Q: What does r2SCAN give for tetragonal MoCuAl4 (I4/mmm)?
A: The density is 4.229 g/cm3, the average nearest-neighbour interatomic distance is 2.581 Å, the a-axis length is 6.172 Å, the cell parameter along the c axis is 5.512 Å and the average distance from the Mo site to its 10 nearest neighbors is 2.616 Å.

Task: estimate the a thermal average over PBEsol's bands (fitted to HSE06's, with spin-orbit coupling) result for tetragonal Ag2WSe4 (I-42m).
Answer: electron conductivity effective mass (HSE06) 0.582 mₑ

Task: estimate the r²SCAN+rVV10 result for orthorhombic BaLaCuTeSe2 (Cmcm).
Answer: linear pressure coefficient of Eg 6.8 meV/GPa, calculated change in band gap per unit volumetric strain -0.25 eV, calculated volume deformation potential of the minimum direct band gap -0.72 eV and bulk modulus B 36.8 GPa

Task: estimate the r2SCAN result for monoclinic Ti6C2ON3 (C2/m).
Answer: real permittivity ε′ at 633 nm -7.0 and ε″(633 nm) 6.6